Formula & Method & Calculated first layer's gap [eV] & Calculated second layer's gap [eV] \\
\hline
GaN/In$_{x}$Al$_{1-x}$N (x = 0.375) heterojunction, strained to ZnO (0001) & HSE06 + SOC & 3.04 & 2.84 \\